DFT results

| compound | space group | functional | result |
|---|---|---|---|
| tetragonal PbHfO3 | P4mm, #99 | PET-OMAD-S (machine-learned potential) | volume of the unit cell (5 atoms) 70.20 Å³ |
| BaSrZrPdO6 | F-43m | LDA | unit cell volume 513.2 Å³; number of atoms in the cell 40 |
| tetragonal PdO | P42/m, #84 | PBE | conventional cell volume 193.0 Å³; number of formula units Z 8; volume per atom 12.06 Å³ |
| HfZr | P-6m2 | r2SCAN | volume of the conventional unit cell 45.69 Å³; number of formula units Z 1; volume per atom 22.85 Å³ |
| rhombohedral PbScIn5Hf(BO3)8 | R3, #146 | r2SCAN | unit cell volume (hexagonal axes) 1315 Å³; number of atoms in the cell 120; volume per atom 10.96 Å³ |
| Li2CaCd2Te4 | C2/m | MACE-MPA-0 (machine-learned potential) | volume of the unit cell (18 atoms) 578.5 Å³ |
| cubic BeF2 | Fm-3m, #225 | r2SCAN | unit-cell volume (Z = 4) 92.26 Å³ |
| monoclinic PdNi2 | C2/m, #12 | EAM (force field) | unit cell volume 149.0 Å³; number of formula units Z 4; volume per atom 12.41 Å³ |
| monoclinic K2Hf3O6(O2) | P21/m, #11 | r2SCAN0 | conventional cell volume (26 atoms) 380.9 Å³; volume per atom 14.65 Å³ |
| tetragonal NaRb2TeF | P4/mmm, #123 | PBEsol+D3 | cell volume V 144.2 Å³; number of formula units Z 1 |
| tetragonal KRbLi2Te2 | P4mm, #99 | PBEsol | cell volume (6 atoms) 181.6 Å³; volume per atom 30.27 Å³ |
| L10 CoNi | P4/mmm | PBEsol | volume of the unit cell (Z = 1) 20.76 Å³ |
| orthorhombic Lu2IrPd | Amm2, #38 | r2SCAN | unit-cell volume (8 atoms) 162.2 Å³ |
| trigonal WMo2Se2S4 | P3m1, #156 | r2SCAN+D4 | unit cell volume (Z = 1) 171.0 Å³ |
| Al2NP | Pmc21 | PET-OMat-S (machine-learned potential) | unit cell volume (8 atoms) 120.0 Å³ |
| triclinic LiCa7Si8Te8O48 | P1, #1 | r2SCANh | volume of the unit cell (Z = 1) 841.7 Å³ |